Computed values

At the r2SCAN shifted to the HSE06 gap level, LiReO4 (P-1) shows a static index of refraction (electronic only) of 1.88, an electronic part of the relative permittivity (ε$_{el}$) of 3.54, an index of refraction at 589 nm of 1.92, an optical anisotropy Δn in the long-wavelength limit of 0.018, a birefringence at 589 nm of 0.020 and a ν$_{d}$ of 30.

At the r2SCAN with HSE06 band edges level, the ErSi/Si(100) interface, with interfacial Al (remark: this method failed its lab check; 4f levels left out) shows an n-type Schottky barrier height of 0.54 eV and a p-type Schottky barrier height of 0.58 eV.

According to r2SCAN+rVV10, tin monoxide (I4/m) (remark: elastically unstable) has an elastic tensor component C$_{11}$ of 16.2 GPa, an elastic tensor component C$_{12}$ of 15.8 GPa, an elastic tensor component C$_{13}$ of 3.1 GPa, an elastic tensor component C$_{33}$ of 92.5 GPa, an elastic tensor component C$_{44}$ of -6.1 GPa and an elastic tensor component C$_{66}$ of 12.0 GPa.

At the r2SCAN+U+rVV10 level, C12H18Fe3N4O18 (P-1) shows a m$_{e}$* (15° from [10$\bar{1}$]) of 2.8 mₑ, a m$_{e}$* (14° from [101]) of 5.6 mₑ and an electron effective mass at 12° from the b axis of 20 mₑ.

At the r2SCAN+rVV10 with HSE06 band edges level, the point defect Al$_{Zn}$ in AgCuSnTe$_{4}$Zn (I$\bar{4}$) (growth conditions giving the lowest defect formation energy) shows a defect formation energy of the +1 charge state for E$_{F}$ at the valence band edge of 0.19 eV and a defect formation energy of the 0 charge state for E$_{F}$ at the valence band edge of 0.62 eV.

According to r2SCAN+U, CdCrF$_{6}$K (P$\bar{3}$1c) has a valence-band separation E$_{v1}$ − E$_{v2}$ within the VBM spin channel of 0.00 eV and an energy separation between the spin-up and spin-down valence-band maxima of 1.87 eV.

According to HSEsol, diniobium carbide (Pnma) has a formation energy from the elements of -0.69 eV atom⁻¹. In the lab, Nb2C (phase not stated) shows a formation enthalpy of -190 kJ/mol (298 K).

According to r2SCAN+U, Ba$_{2}$IrMnO$_{6}$ (Fm$\bar{3}$m) (T = 300 K) has a third- to second-order force ratio F$_{3}$/F$_{2}$ in percent at classical thermal displacements of 22, a percentage share of four-phonon interactions in the scattering of heat-conducting phonons of 13 and a 100 × κ$_{C}$/(κ$_{P}$ + κ$_{C}$) of 11.

At the r2SCAN+rVV10 level, BiIPo (P3m1) shows an exfoliation energy per unit area of 18.4 meV Å⁻², an energy per atom required to isolate a layer from the bulk of 104 meV/atom, an electrostatic potential step across the monolayer of 0.84 eV and an out-of-plane distance between a layer's outermost nuclei of 3.84 Å.

At the r2SCAN meta-GGA level, Na$_{15}$Sn$_{4}$ (I$\bar{4}$3d) shows a modulus of rigidity of 8.9 GPa, a modulus of elasticity in tension of 22.5 GPa, a Poisson ratio of 0.27, a ρ$_{calc}$ of 2.44 g/cc, a bulk modulus B of 16.2 GPa and a Ranganathan–Ostoja-Starzewski anisotropy index of 0.46.

According to r2SCAN with HSE06 band edges, samarium incorporated on the magnesium sublattice in Nb2Mg3O8 (Cmce, No. 64) (Wyck. 8e, frac. coords [0.25, 0.13, 0.25]) (remark: further charges may be stable) has a full width at half maximum of the emission band at 300 K for hole capture at charge 0 of 0.68 eV.

At the r2SCAN+D4 level, La10OSe14 (I41/acd) shows a theoretical band-gap energy of 1.90 eV.

At the r2SCAN meta-GGA level, BaCa2SeO6 (R-3) (-1% biaxial strain in the (0001) plane) shows an average volume per atom of 14.0 Å3/atom.

At the r2SCAN meta-GGA level, Mg4MnAu5 (P4/mmm) shows a logarithmic derivative of the magnetic moment with respect to volume of 0.23 and a bulk modulus B of 96.9 GPa.

According to HSE06 hybrid DFT, AlCoNbNi (F$\bar{4}$3m) ([111] axis strained uniaxially by +1%) has a theoretical band-gap energy of 0.00 eV.

According to r2SCAN meta-GGA, AuCSc$_{2}$ (P6$_{3}$/mmc) has a ⟨V$_{Bader}$⟩(Sc) of 10.3 Å³, a ⟨V$_{Bader}$⟩(Au) of 28.3 Å³ and a ⟨V$_{Bader}$⟩(C) of 18.0 Å³.

According to r2SCAN+rVV10, a NbSe$_{2}$ contact to ML TiS$_{3}$ has a W$_{ad}$ (unrelaxed) of 0.299 J/m², an interfacial separation d$_{int}$ of 3.351 Å, a contact work function of 5.790 eV and a vacuum level shift on adding the 2D layer of -0.211 eV.

At the r2SCAN+rVV10 level, Bi4(P2S6)3 (P21/c) shows a Bi 6s orbital occupancy per atom of 2.0, a barycentre of the filled part of the Bi 6s band referenced to the valence band edge E$_{v}$ of -9.90 eV, a Bi 6p orbital occupancy per atom of 2.1, a P 3p orbital occupancy per atom of 2.9, a S 3p orbital occupancy per atom of 4.5 and a barycentre of the filled part of the S 3p band referenced to the valence band edge E$_{v}$ of -2.33 eV.

At the r2SCAN meta-GGA level, CoNaNp$_{2}$S$_{4}$ (Cmcm) shows a Co 3d orbital occupancy per atom of 7.7, a barycentre of the filled part of the Co 3d band referenced to the valence band edge E$_{v}$ of -2.41 eV, a Np 6d orbital occupancy per atom of 2.1, a Np 5f orbital occupancy per atom of 4.2, a barycentre of the filled part of the Np 5f band referenced to the valence band edge E$_{v}$ of -0.94 eV and a S 3p orbital occupancy per atom of 4.7.

According to r2SCAN meta-GGA, aluminum oxyfluoride (P2$_{1}$/c) has a shortest Al–O bond length of 1.76 Å and a shortest Al–F bond length of 1.77 Å.

At the r2SCAN+rVV10 level, a (111)-oriented surface of bismuth-II shows a surface energy γ of 0.42 J/m². Experimentally, Bi (phase not stated) has a mean surface energy of 0.55 J/m² (523 K, approximate value).

At the DFT-LDA level, Co$_{2}$Ga$_{2}$Se$_{5}$ (P$\bar{3}$m1) (remark: doubtful) shows a C$_{44}$ of 13.69 GPa and a Hill-averaged Poisson ratio of 0.297.

According to vdW-DF2, GeRhRuTi (F$\bar{4}$3m) has a formation energy from the elements of -0.47 eV atom⁻¹.

According to HSE06 hybrid DFT, O$_{11}$Pb$_{2}$Se$_{2}$V$_{2}$ (P$\bar{1}$) has a theoretical band-gap energy of 3.82 eV. In the lab, O11Pb2Se2V2 (triclinic) shows a band gap of 2.39 eV.

At the r2SCAN+rVV10 level, Rb$_{3}$Sc$_{3}$Te$_{8}$Th (R$\bar{3}$m) (T = 300 K) shows a κ$_{L}$,a of 1.7 W/(m·K), a lattice thermal conductivity along [010] of 1.7 W/(m·K) and a κ$_{lat}$ (c axis) of 1.0 W/(m·K).

According to r2SCAN with HSE06 band edges, the point defect Si$_{Ga}$ in ordered AgGaTe$_{0.5}$S$_{1.5}$ (C2) has a trap level E$_{t}$ − E$_{v}$ (+1/0) of 1.89 eV, a donor ionization energy (+1/0) of 0.02 eV, an acceptor ionization energy (0/-1) of 1.90 eV and a trap depth E$_{c}$ − E$_{t}$ (0/-1) of 0.01 eV.

According to HSE06 hybrid DFT, BaCu$_{2}$O$_{8}$P$_{2}$ (P$\bar{1}$) has a theoretical band-gap energy of 3.95 eV.

According to r2SCAN meta-GGA, Ca2MgAu2Ga3 (Cm) has a modulus of rigidity of 34.0 GPa, a modulus of elasticity in tension of 87.2 GPa, a Poisson ratio of 0.28, a ρ$_{calc}$ of 7.17 g/cc, a bulk modulus B of 64.9 GPa and a Ranganathan–Ostoja-Starzewski anisotropy index of 0.48.

According to r2SCAN+rVV10, Rb2LiTlBr5 (Cmc21, #36) has an energy above hull (E$_{hull}$) of 55 meV/atom, an atomization energy per atom of 2.93 eV atom⁻¹, a ρ$_{calc}$ of 4.42 g/cc and a DFT+SOC formation energy of -1.463 eV atom⁻¹.

According to HSE06 hybrid DFT, MnO$_{24}$P$_{6}$Ti$_{5}$ (P1) has a magnitude of the largest Mn magnetic moment within atomic spheres of 4.14 μB and a magnitude of the largest Ti magnetic moment within atomic spheres of 1.26 μB.

At the r2SCAN+rVV10 level, AsSbSn$_{4}$Te$_{2}$ (P2/m) shows an Im ε$_{inter}$ at ħω = 0.5 eV of 27, an Im ε$_{inter}$ at ħω = 0.75 eV of 6.5, an Im ε$_{inter}$ at ħω = 1 eV of 9.0, an Im ε$_{inter}$ at ħω = 1.25 eV of 41, an Im ε$_{inter}$ at ħω = 1.5 eV of 73 and an Im ε$_{inter}$ at ħω = 2 eV of 29.

According to HSE06 hybrid DFT, Sn on Sb's site in rhombohedral Sb2Te3 (R-3m) has an acceptor ionization energy (0/-1) of 0.00 eV and a trap depth E$_{c}$ − E$_{t}$ (0/-1) of 0.45 eV.